First-principles data

L10 CuAu was studied in EAM (force field), where its conventional cell volume equals 28.85 Å³ and its number of formula units Z equals 1. Within r2SCANh, LiNaS in P4/nmm, no. 129 is found to have a conventional cell volume of 104.3 Å³ and a number of atoms in the cell of 6.